Simulation summary

| crystal | symmetry | case | theory | remark | result |
|---|---|---|---|---|---|
| ordered Hg0.6Zn0.4Se | Cm | +3% uniaxial strain along [100], other dimensions held | DFT-r2SCAN | - | strain-induced change in total energy 6.596 meV atom⁻¹; applied uniaxial stress (σ > 0 for tension) 2.631 GPa |
| ordered InSb0.5As0.5 | P-4m2 | +1% uniaxial strain along [110], other dimensions held | DFT (LDA) | - | strain-induced change in total energy 0.632 meV atom⁻¹; applied uniaxial stress (σ > 0 for tension) 0.685 GPa |
| Cd3ZnS3Te | P3m1 | -1% uniaxial strain along [11-20] | DFT-r2SCAN | - | strain-induced change in total energy 0.431 meV atom⁻¹; applied uniaxial stress (σ > 0 for tension) -0.465 GPa |
| WSSe | P-3m1 | -2.4% biaxial strain in the (0001) plane, other dimensions held | PET-OMat-S+D3(BJ) (machine-learned potential) | - | strain-induced change in total energy 17.99 meV atom⁻¹; ⟨σ∥⟩ (tension positive) -6.717 GPa |
| AlGaAsSb | R3m | -3% biaxial strain in the (0001) plane | DFT-PBEsol | - | strain-induced change in total energy 20.08 meV atom⁻¹; ⟨σ∥⟩ (tension positive) -4.161 GPa |
| La2CrMoO8 | C2 | +3% uniaxial strain along [001], other dimensions held | DFT-HSE06 | doubtful | strain-induced change in total energy 7.207 meV atom⁻¹; applied uniaxial stress (σ > 0 for tension) 5.541 GPa |
| rock-salt GaN | Fm-3m | -3% biaxial strain in the (111) plane | PET-OMat-S+D3(BJ) (machine-learned potential) | - | strain-induced change in total energy 30.38 meV atom⁻¹; ⟨σ∥⟩ (tension positive) -17.97 GPa |
| Cs2ZrBr5I | I4mm | +1.6% biaxial strain in the (100) plane | DFT-r2SCAN | - | strain-induced change in total energy 1.265 meV atom⁻¹; ⟨σ∥⟩ (tension positive) 0.316 GPa |